First-principles data

cubic AuBiTe in #198 | PET-OMat-S (machine-learned potential) | volume of the conventional unit cell: 344.6 Å³ | number of formula units Z: 4
monoclinic KNaCdO₂ in #15 | r2SCAN | volume of the conventional unit cell: 343.0 Å³ | number of atoms in the cell: 20 | volume per atom: 17.15 Å³